First-principles data

rhombohedral V3Fe3Al2 (R3m)
functional: r²SCAN
plasma frequency: 0.22 eV
√⟨v_F²⟩: 1.24 ×10⁵ m/s
lowest free-carrier plasma energy: 0.20 eV
plasma frequency along the direction where it is highest: 0.23 eV
spin polarisation of the current: 18 %